| crystal | symmetry | method | result |
|---|---|---|---|
| W4Mo3Cr | P4/mmm | r²SCAN | bulk modulus (K) 292 GPa |
| HoPt2In | P63/mmc | r²SCAN | dω_max/dP 2.9 cm-1/GPa; γ_i of the highest-frequency mode 2.23; γ_min for phonon modes with ω ≥ 50 cm-1 1.2; bulk modulus of elasticity 137 GPa |
| HgZrSe2 | R-3m | r2SCAN+rVV10 | avg. Bader charge (Hg) 0.05 e; avg. Bader charge (Zr) 2.00 e; avg. Bader charge (Se) -1.02 e |
| NbSn4 | I-42m | PET-OMat-S (machine-learned potential) | atomic volume 26.0 Å³ per atom |